crystal, theory, γ_int [J m⁻²]
"Y3Si5 deposited on Si(001), with segregated Pt", r2SCAN, 0.39